Computed values

At the DFT (r2SCAN) level, KLi2Cu3As2 (R-3m) shows a conventional cell volume (hexagonal axes, 24 atoms) of 475.2 Å³ and a volume per atom of 19.80 Å³.
According to DFT (r2SCAN), Sc3PbB (Pm-3m) has a volume of the conventional unit cell (Z = 1) of 102.3 Å³.
At the DFT (r2SCAN) level, LiCa2BC2 (P42/mnm) shows a unit cell volume of 184.7 Å³ and a number of formula units Z of 2.
According to optPBE-vdW, C<sub>3</sub>Ge<sub>3</sub>Si<sub>2</sub> (Pmm2) has a unit cell volume (8 atoms) of 118.3 Å³ and a volume per atom of 14.78 Å³.
According to r²SCAN+rVV10, magnesium bismuthate (P-31m) has a unit cell volume (Z = 1) of 122.9 Å³.
According to DFT (r2SCAN), Hg<sub>2</sub>Cd<sub>2</sub>SeTe<sub>3</sub> (P3m1) has a volume of the conventional unit cell (8 atoms) of 272.0 Å³ and a volume per atom of 34.00 Å³.
At the DFT (r2SCAN) level, CsRb(SCN)<sub>2</sub> (P1) shows a unit cell volume of 207.4 Å³, a number of formula units Z of 1 and a volume per atom of 25.93 Å³.
According to DFT (r2SCAN), BaSrC<sub>3</sub> (C2/m) has a unit cell volume (20 atoms) of 378.8 Å³.
According to DFT (r2SCAN), Au<sub>4</sub>Zn<sub>3</sub> (R-3m) has a volume of the unit cell (hexagonal axes, 21 atoms) of 353.4 Å³.
According to hybrid DFT (HSE06), CdCu2O3 (Pmmn) has a conventional cell volume of 143.6 Å³ and a number of atoms in the cell of 12.
At the DFT (r2SCAN) level, Tc2RhSi2 (I4/mmm) shows a volume of the unit cell of 130.1 Å³, a number of atoms in the cell of 10 and a volume per atom of 13.01 Å³.
At the PET-OMAD-S (machine-learned potential) level, TaTiWMo (F-43m) shows a unit-cell volume (16 atoms) of 255.3 Å³.
According to DFT (r2SCAN), BaMnO4 (Pnma) has a unit-cell volume (24 atoms) of 364.3 Å³.
At the DFT (PBEsol) level, ZrNbPd<sub>2</sub>Ga<sub>2</sub> (Pm) shows a unit cell volume of 95.19 Å³ and a number of atoms in the cell of 6.
At the r²SCAN+rVV10 level, Ba<sub>4</sub>PbAt<sub>4</sub> (C2/m) shows a cell volume of 908.8 Å³ and a number of atoms in the cell of 18.
According to PET-OMat-S (machine-learned potential), SnNbH<sub>4</sub> (R-3m) has a cell volume (hexagonal axes) of 164.4 Å³ and a number of atoms in the cell of 18.
At the r²SCAN+U level, NiCoMoO<sub>6</sub> (P312) shows a conventional cell volume (9 atoms) of 90.90 Å³ and a volume per atom of 10.10 Å³.
According to hybrid DFT (HSE06), RbBa<sub>2</sub>P<sub>5</sub>O<sub>15</sub> (Pc) has a unit cell volume (46 atoms) of 710.7 Å³.
At the DFT (PBE) level, aluminum (Fmmm) shows a volume of the conventional unit cell of 148.6 Å³ and a number of atoms in the cell of 8.
According to DFT (r2SCAN), Ta<sub>4</sub>RhPt<sub>3</sub> (C2/m) has a unit-cell volume of 255.7 Å³ and a number of atoms in the cell of 16.
At the DFT (r2SCAN) level, Cu<sub>2</sub>Ni<sub>3</sub>Ge<sub>2</sub> (R-3m) shows a cell volume V (hexagonal axes, Z = 3) of 254.0 Å³.
At the PET-OMat-S (machine-learned potential) level, NiAuCuIn (F-43m) shows a volume of the unit cell (Z = 4) of 243.1 Å³.
At the DFT (r2SCAN) level, Ta9As2S6 (P-62m) shows a volume of the conventional unit cell of 305.3 Å³ and a number of atoms in the cell of 17.
According to DFT (PBEsol), Ba6AlSnSb (P-6) has a volume of the unit cell (Z = 1) of 369.1 Å³.